Q: What does MACE-MPA-0 (machine-learned potential) give for HfSn2GeO8 (Cmmm, #65)?
A: The bulk elastic modulus is 180 GPa.

Q: What does r2SCAN + SOC give for ScSe2 (C2/m, #12) (remark: The undoped crystal's own electrons and holes change the coefficient by 10 μV/K or more up to 10¹⁹ per cm³ at 600 K and up to 10¹⁹ at 900 K, and the second set's often at heavier doping and lower temperature too. Those values hang on the gap, and on giving electrons and holes the same relaxation time. r2SCAN usually makes a gap too narrow. HSE06 gives these bands a gap of 0.87 eV)?
A: The undoped electrical conductivity over relaxation time at room temperature is 0.0012 ×10¹⁸ per Ω m s, the undoped electrical conductivity over relaxation time at 600 K is 0.14 ×10¹⁸ per Ω m s and the undoped electrical conductivity over relaxation time at 900 K is 0.85 ×10¹⁸ per Ω m s.

Task: estimate the r2SCAN result for Fe4Rh (I4/m, #87).
Answer: μ_0M_s 2.29 T and spin polarization of the density of states at the Fermi level -40 %
Experimentally, Fe0.8Rh0.2 (alloy) has a saturation moment per atom of 2.42 μB.

Task: estimate the r2SCAN result for Ti2NiZn (Pmma, #51).
Answer: ω_p 2.53 eV, rms band velocity at the Fermi level 2.44 ×10⁵ m/s, resistivity–mean free path product (ρλ) 20.5 ×10⁻¹⁶ Ω m², ω_p,min 1.71 eV, Drude plasma energy (maximum over directions) 2.94 eV and ρλ product along the best axis 16.6 ×10⁻¹⁶ Ω m²

Task: estimate the r2SCAN+rVV10 with HSE06 band edges result for a Nb4AlC3(0001) contact on zinc-blende BN(110) (remark: this method failed a lab check: a barrier's change between two metals on one substrate).
Answer: electron barrier height 3.02 eV and hole barrier height 2.77 eV

Q: What does r2SCAN shifted to the HSE06 gap give for Cs3KAu4 (Pmmm, #47)?
A: The real part of the refractive index for E ∥ a at 589 nm is 3.06, the real part of the refractive index for E ∥ b at 589 nm is 3.07 and the RI at 589 nm (along c) is 3.07.

Task: estimate the r2SCAN+rVV10 result for BaZrAs2 (R3m).
Answer: average volume of barium atoms by Bader partitioning 27.5 Å³, average volume of zirconium atoms by Bader partitioning 14.9 Å³ and average volume of arsenic atoms by Bader partitioning 32.3 Å³

Q: What does r2SCAN give for SrTiF6 (P2/c, #13)?
A: The calculated density is 3.70 g/cm3, the energy relative to the most stable decomposition products is -72 meV/atom and the cohesive energy (E_coh) is 5.39 eV atom⁻¹.